According to r2SCAN+rVV10, CaLaTe2 (P4/mmm) has a ΔE_hull of 36 meV per atom, an atomization energy per atom of 4.71 eV atom⁻¹, a DOS at the Fermi level of 0.37 per eV per atom, a bare Sommerfeld coefficient of 3.48 mJ/(mol K²), a density of 5.47 g cm⁻³ and a ΔE_f with SOC of -1.841 eV atom⁻¹.

According to r2SCAN+U, NiCaO3 (R-3c, No. 167) has a ΔE_hull of 118 meV per atom, a DOS at the Fermi level of 0.30 per eV per atom, a bare Sommerfeld coefficient of 3.60 mJ/(mol K²) and a density of 4.73 g cm⁻³.

At the r2SCAN level, Zr5HfP6 (C2/m, No. 12) shows a ΔE_hull of 49 meV per atom, an atomization energy per atom of 6.08 eV atom⁻¹, a DOS at the Fermi level of 0.44 per eV per atom, a bare Sommerfeld coefficient of 12.5 mJ/(mol K²), a density of 6.17 g cm⁻³ and a ΔE_f with SOC of -1.489 eV atom⁻¹.

At the r2SCAN level, Zn4Sc3Ge2 (P-62m, No. 189) shows a ΔE_hull of 0.0 meV per atom, an atomization energy per atom of 3.48 eV atom⁻¹, a DOS at the Fermi level of 0.39 per eV per atom, a bare Sommerfeld coefficient of 8.37 mJ/(mol K²) and a density of 5.93 g cm⁻³.

At the r2SCAN level, Mg3Sc5 (P4/mmm, No. 123) shows a ΔE_hull of 5 meV per atom, an atomization energy per atom of 3.19 eV atom⁻¹, a DOS at the Fermi level of 0.59 per eV per atom, a bare Sommerfeld coefficient of 11.20 mJ/(mol K²) and a density of 2.58 g cm⁻³.

At the r2SCAN level, Pt3RhMo (Cm, No. 8) shows a ΔE_hull of 38 meV per atom, an atomization energy per atom of 5.87 eV atom⁻¹, a DOS at the Fermi level of 0.74 per eV per atom, a bare Sommerfeld coefficient of 8.75 mJ/(mol K²), a density of 17.4 g cm⁻³ and a ΔE_f with SOC of -0.237 eV atom⁻¹.

According to r2SCAN, GaPdMg4 (C2/c, No. 15) has a ΔE_hull of 63 meV per atom, an atomization energy per atom of 2.60 eV atom⁻¹, a DOS at the Fermi level of 0.35 per eV per atom, a bare Sommerfeld coefficient of 4.98 mJ/(mol K²) and a density of 3.73 g cm⁻³.

According to r2SCAN, Al2Ir2Y (P4/nmm, No. 129) has a ΔE_hull of 35 meV per atom, an atomization energy per atom of 6.10 eV atom⁻¹, a DOS at the Fermi level of 0.41 per eV per atom, a bare Sommerfeld coefficient of 4.85 mJ/(mol K²), a density of 9.82 g cm⁻³ and a ΔE_f with SOC of -0.971 eV atom⁻¹.

According to r2SCAN, Cu2BSe3 (Cmc21, No. 36) has a ΔE_hull of 28 meV per atom, an atomization energy per atom of 3.79 eV atom⁻¹, a DOS at the Fermi level of 0.61 per eV per atom, a bare Sommerfeld coefficient of 8.64 mJ/(mol K²) and a density of 5.74 g cm⁻³.

According to r2SCAN, AlV4GeC2 (P-6m2, No. 187) has a ΔE_hull of 4 meV per atom, an atomization energy per atom of 5.73 eV atom⁻¹, a DOS at the Fermi level of 0.42 per eV per atom, a bare Sommerfeld coefficient of 7.92 mJ/(mol K²) and a density of 5.77 g cm⁻³.

At the r2SCAN level, LiZr2Cd5 (I4/mmm) shows a ΔE_hull of 0.0 meV per atom, an atomization energy per atom of 2.47 eV atom⁻¹, a DOS at the Fermi level of 0.52 per eV per atom, a bare Sommerfeld coefficient of 9.68 mJ/(mol K²) and a density of 7.64 g cm⁻³.

At the r2SCAN level, Sn2Ni2Mg3 (R-3m, No. 166) shows a ΔE_hull of 70 meV per atom, an atomization energy per atom of 3.19 eV atom⁻¹, a DOS at the Fermi level of 0.34 per eV per atom, a bare Sommerfeld coefficient of 5.53 mJ/(mol K²), a density of 5.73 g cm⁻³ and a ΔE_f with SOC of -0.194 eV atom⁻¹.

At the r2SCAN level, Al3Au2Ca2 (C2/m, No. 12) shows a ΔE_hull of 67 meV per atom, an atomization energy per atom of 3.72 eV atom⁻¹, a DOS at the Fermi level of 0.48 per eV per atom, a bare Sommerfeld coefficient of 7.84 mJ/(mol K²), a density of 6.29 g cm⁻³ and a ΔE_f with SOC of -0.633 eV atom⁻¹.

Experiment gives Ta3Si (P42/n) a density of 14.11 g/cm³ (PTi3 type) and a formation enthalpy of -154 kJ/mol (298 K). At the r2SCAN level, Ta3Si (P42/n, No. 86) shows a ΔE_hull of 0.0 meV per atom, an atomization energy per atom of 7.62 eV atom⁻¹, a DOS at the Fermi level of 0.49 per eV per atom, a bare Sommerfeld coefficient of 4.64 mJ/(mol K²), a density of 14.13 g cm⁻³ and a ΔE_f with SOC of -0.495 eV atom⁻¹.

At the r2SCAN level, IrCa2Ge3 (Fmmm, No. 69) shows a ΔE_hull of 66 meV per atom, an atomization energy per atom of 4.45 eV atom⁻¹, a DOS at the Fermi level of 0.54 per eV per atom, a bare Sommerfeld coefficient of 7.56 mJ/(mol K²), a density of 6.10 g cm⁻³ and a ΔE_f with SOC of -0.627 eV atom⁻¹.

At the r2SCAN level, PtNiGe2 (P21/m, No. 11) shows a ΔE_hull of 0.0 meV per atom, an atomization energy per atom of 4.90 eV atom⁻¹, a DOS at the Fermi level of 0.38 per eV per atom, a bare Sommerfeld coefficient of 3.56 mJ/(mol K²), a density of 11.11 g cm⁻³ and a ΔE_f with SOC of -0.364 eV atom⁻¹.

According to r2SCAN+U+rVV10, Cu4Pb3CsCl12 (R32, No. 155) has a ΔE_hull of 120 meV per atom, a DOS at the Fermi level of 0.33 per eV per atom, a bare Sommerfeld coefficient of 15.6 mJ/(mol K²), a density of 3.87 g cm⁻³ and a ΔE_f with SOC of -1.031 eV atom⁻¹.

At the r2SCAN level, Al3CoLa (Pnma, No. 62) shows a ΔE_hull of 81 meV per atom, an atomization energy per atom of 4.35 eV atom⁻¹, a DOS at the Fermi level of 0.56 per eV per atom, a bare Sommerfeld coefficient of 6.55 mJ/(mol K²) and a density of 4.99 g cm⁻³.

At the r2SCAN level, HfNbMo6 (Amm2) shows a ΔE_hull of 54 meV per atom, an atomization energy per atom of 5.88 eV atom⁻¹, a DOS at the Fermi level of 0.54 per eV per atom, a bare Sommerfeld coefficient of 10.16 mJ/(mol K²), a density of 10.72 g cm⁻³ and a ΔE_f with SOC of -0.056 eV atom⁻¹.

At the r2SCAN level, Zr4Sc2Ge3C3 (C2/c, No. 15) shows a ΔE_hull of 76 meV per atom, an atomization energy per atom of 6.32 eV atom⁻¹, a DOS at the Fermi level of 0.25 per eV per atom, a bare Sommerfeld coefficient of 7.1 mJ/(mol K²) and a density of 5.89 g cm⁻³.

According to r2SCAN, Zn3AuMg2 (Fmmm, No. 69) has a ΔE_hull of 39 meV per atom, an atomization energy per atom of 2.14 eV atom⁻¹, a DOS at the Fermi level of 0.24 per eV per atom, a bare Sommerfeld coefficient of 3.42 mJ/(mol K²), a density of 7.30 g cm⁻³ and a ΔE_f with SOC of -0.267 eV atom⁻¹.

According to r2SCAN, Ni2ZrScSb2 (I-42d, No. 122) has a ΔE_hull of 4 meV per atom, an atomization energy per atom of 4.87 eV atom⁻¹, a DOS at the Fermi level of 0.40 per eV per atom, a bare Sommerfeld coefficient of 5.70 mJ/(mol K²), a density of 7.30 g cm⁻³ and a ΔE_f with SOC of -0.850 eV atom⁻¹.

According to r2SCAN, La2NiIr3 (R-3m) has a ΔE_hull of 0.0 meV per atom, an atomization energy per atom of 6.33 eV atom⁻¹, a DOS at the Fermi level of 0.57 per eV per atom, a bare Sommerfeld coefficient of 8.04 mJ/(mol K²), a density of 13.81 g cm⁻³ and a ΔE_f with SOC of -0.677 eV atom⁻¹.

At the r2SCAN level, Pt2Mg5Ca (Immm, No. 71) shows a ΔE_hull of 46 meV per atom, an atomization energy per atom of 3.35 eV atom⁻¹, a DOS at the Fermi level of 0.47 per eV per atom, a bare Sommerfeld coefficient of 8.96 mJ/(mol K²), a density of 5.30 g cm⁻³ and a ΔE_f with SOC of -0.586 eV atom⁻¹.

According to r2SCAN, In2Pd8P (P4/mmm, No. 123) has a ΔE_hull of 6 meV per atom, an atomization energy per atom of 4.29 eV atom⁻¹, a DOS at the Fermi level of 0.25 per eV per atom, a bare Sommerfeld coefficient of 6.4 mJ/(mol K²) and a density of 10.71 g cm⁻³.

At the r2SCAN level, In3PtIrY3 (P-6, No. 174) shows a ΔE_hull of 26 meV per atom, an atomization energy per atom of 4.92 eV atom⁻¹, a DOS at the Fermi level of 0.54 per eV per atom, a bare Sommerfeld coefficient of 10.16 mJ/(mol K²), a density of 8.96 g cm⁻³ and a ΔE_f with SOC of -0.865 eV atom⁻¹.

At the r2SCAN level, SnGa3Cu4Ca2 (P-4m2, No. 115) shows a ΔE_hull of 53 meV per atom, an atomization energy per atom of 3.48 eV atom⁻¹, a DOS at the Fermi level of 0.37 per eV per atom, a bare Sommerfeld coefficient of 8.7 mJ/(mol K²), a density of 6.01 g cm⁻³ and a ΔE_f with SOC of -0.325 eV atom⁻¹.

According to r2SCAN, Al3Ni4La2 (Cmce, No. 64) has a ΔE_hull of 92 meV per atom, an atomization energy per atom of 4.60 eV atom⁻¹, a DOS at the Fermi level of 0.73 per eV per atom, a bare Sommerfeld coefficient of 15.57 mJ/(mol K²) and a density of 6.48 g cm⁻³.

Experimentally, Ni3Al (L1_2, Pm-3m) has a cohesive energy of 4.62 eV per atom. Experimentally, Ni3Al (Pm-3m) has a density of 7.5 g/cm³. Experimentally, Ni3Al (Cu3Au type, Pm-3m) has a Sommerfeld coefficient of 10.74 ×10⁻⁴ k_B/K per atom (zero field, fit with T^2 ln T spin-fluctuation term, heat capacity). According to r2SCAN, Ni3Al (trinickel aluminide) (Pmmn, No. 59) has a ΔE_hull of 46 meV per atom, an atomization energy per atom of 4.77 eV atom⁻¹, a DOS at the Fermi level of 0.87 per eV per atom, a bare Sommerfeld coefficient of 8.20 mJ/(mol K²) and a density of 7.66 g cm⁻³.

According to r2SCAN, PtMn4Hf5 (P4/mmm, No. 123) has a ΔE_hull of 122 meV per atom, an atomization energy per atom of 5.29 eV atom⁻¹, a DOS at the Fermi level of 0.77 per eV per atom, a bare Sommerfeld coefficient of 18.2 mJ/(mol K²), a density of 12.96 g cm⁻³ and a ΔE_f with SOC of -0.255 eV atom⁻¹.

At the r2SCAN level, In4Ni2Dy5 (Pbam, No. 55) shows a ΔE_hull of 2 meV per atom, a DOS at the Fermi level of 0.63 per eV per atom, a bare Sommerfeld coefficient of 16.3 mJ/(mol K²) and a density of 9.11 g cm⁻³.

According to r2SCAN, PdCo2Te4 (Fd-3m, No. 227) has a ΔE_hull of 0.0 meV per atom, an atomization energy per atom of 3.45 eV atom⁻¹, a DOS at the Fermi level of 0.34 per eV per atom, a bare Sommerfeld coefficient of 5.60 mJ/(mol K²), a density of 7.81 g cm⁻³ and a ΔE_f with SOC of -0.211 eV atom⁻¹.